DFT (r2SCAN) gives potassium zinc scandium sulfide (KZnScS3) (space group #63) a mean electron mass of 1.10 electron masses.